DFT (r2SCAN) run on Ba5Au2 in C2/c finished: per-atom electron population of the occupied Ba(5p) states = 6.0, barycentre of the filled part of the Ba 5p band referenced to the Fermi energy = -14.54 eV, per-atom electron population of the occupied Au(5d) states = 9.8, barycentre of the filled part of the Au 5d band referenced to the Fermi energy = -4.61 eV